Within DFT-r2SCAN, KBOC [R3m, rhombohedral] (remark: signs depend on the cell's orientation) is found to have a SHG coefficient d22 of 1.05 pm/V, a SHG coefficient d33 of 0.41 pm/V and a SHG coefficient d31 of -0.06 pm/V.
CdZnSeS [P3m1, trigonal] was studied in DFT-r2SCAN (remark: signs depend on the cell's orientation), where its SHG coefficient d33 equals -20.4 pm/V, its SHG coefficient d31 equals 9.26 pm/V and its SHG coefficient d22 equals -5.15 pm/V.
La2O2(O2) [Amm2, orthorhombic] was studied in DFT-r2SCAN (remark: signs depend on the cell's orientation), where its SHG coefficient d32 equals 2.79 pm/V, its SHG coefficient d31 equals -2.56 pm/V and its SHG coefficient d33 equals 0.97 pm/V.
PS3F [Pc, monoclinic] was studied in DFT-r2SCAN (remark: signs depend on the cell's orientation), where its SHG coefficient d11 equals 37.8 pm/V, its SHG coefficient d12 equals -3.27 pm/V, its SHG coefficient d33 equals 2.42 pm/V, its SHG coefficient d32 equals 1.88 pm/V, its SHG coefficient d31 equals -1.69 pm/V and its SHG coefficient d13 equals 0.13 pm/V.
Within DFT-r2SCAN, Ge5Si11 [P1, triclinic] (remark: signs depend on the cell's orientation) is found to have a SHG coefficient d14 of 0.14 pm/V, a SHG coefficient d31 of 0.07 pm/V, a SHG coefficient d11 of -0.07 pm/V and a SHG coefficient d32 of 0.05 pm/V.
TlBe2(BO3)F2 [R32, rhombohedral] was studied in DFT-r2SCAN (remark: signs depend on the cell's orientation), where its SHG coefficient d11 equals 0.74 pm/V.
Within DFT-r2SCAN, K2ZnBr4 [P21] (remark: signs depend on the cell's orientation) is found to have a SHG coefficient d22 of -0.97 pm/V, a SHG coefficient d23 of 0.32 pm/V, a SHG coefficient d16 of 0.24 pm/V and a SHG coefficient d14 of -0.01 pm/V.
Within DFT-r2SCAN, Li4Ga3Si3O12Br sodalite (remark: signs depend on the cell's orientation) is found to have a SHG coefficient d14 of 0.73 pm/V.